First-principles data

With r²SCAN + SOC, we obtain for the Fe-Rh-Sn compound FeRhSn4 (I422, No. 97) an orbital moments (spins along c, Fe) of 0.068 μB and an orbital moments (spins along c, Rh) of 0.011 μB.
With r2SCAN, we obtain for V13Fe2 (P-1) a volume of 13 Å³ per atom.
Calculations on manganese ditelluride (Pnnm, No. 58) with r2SCAN yield a bulk modulus of 39 GPa. Experiment gives it a bulk modulus of 36 GPa (marcasite).
With r2SCAN, we obtain for K2PbHfTe4 (P2/m) a volume of 35 Å³ per atom.
Calculations on β-lithium iron(II) phosphate (T/K = 300) with r²SCAN+U yield a lattice thermal conductivity of 6.7 W/(m K), an isotopically pure lattice thermal conductivity of 6.7 W/(m K), a lattice thermal conductivity in 100 nm grains of 5.1 W/(m K), a lattice thermal diffusivity of 2.4 mm²/s, an isochoric heat capacity of 2.78 MJ/(m³ K) and a heat capacity weighted anharmonic linewidth percent of frequency of 3.3.
Calculations on the ytterbium copper germanide Yb2CuGe6 (C2/m, No. 12) with r2SCAN yield a nearest neighbours (Cu–Ge) of 2.39 Å, a nearest neighbours (Ge–Ge) of 2.46 Å and a nearest neighbours (Yb–Ge) of 2.98 Å.
With r²SCAN+rVV10, we obtain for the potassium silver zirconium selenide K2Ag2ZrSe4 (C222, No. 21) an electron mass (along b) of 0.40 m_e, an electron mass (along a) of 0.41 m_e and an electron mass (along c) of 0.55 m_e.
With r²SCAN+rVV10, we obtain for a-Ta0.54Nb0.36Si0.1Ox (remark: a learned potential made the glass) a mean Born charge (Nb) of 6.17 e, a mean Born charge (O) of -2.44 e, a mean Born charge (Si) of 4.00 e and a mean Born charge (Ta) of 6.20 e.
Calculations on Zr2Ag2Zn15 (R-3m) with r2SCAN yield a wavelength (dip in reflectance) of 580 nm and a reflectance (dip in reflectance) of 49 %.
Calculations on niobium replacing titanium (Nb_Ti) in orthorhombic perovskite calcium titanium trioxide with HSE06 (remark: further charges may be stable; By its imaginary polar vibration the perfect crystal would distort at 0 K, and these numbers are for the undistorted form) yield a transition level above valence band (+1/0) of 3.92 eV and a transition level below conduction band (+1/0) of 0.00 eV.
With r2SCAN, we obtain for Zn3Hg4STe6 (R3m) a density of 6.840 g/cm³, a mean distance to the nearest neighbour of 2.678 Å, a lattice constant a of 4.440 Å, a lattice constant c of 76.61 Å and a mean distance from the Zn site to its 4 nearest neighbours of 2.658 Å.
With HSE06, we obtain for SrAg2GeO4 (I222, No. 23) a calculated least direct gap of 2.31 eV and a calculated band gap with spin-orbit coupling of 1.10 eV.